PBE predicts that IrCo (space group Pm) (remark: another spin order may be lower) has a total spin moment of 1.72 μB per formula unit.
r2SCAN gives sodium lanthanum titanate (space group P4mm) a total spin moment of 0.00 μB per formula unit.